DFT results

compound; theory; normal stiffness [GPa/nm]; shear stiffness [GPa/nm]; gap between the layers' outermost nuclei [Å]
two-layer ScPS₄ slab; r2SCAN+rVV10; 42.0; 13.4; 1.788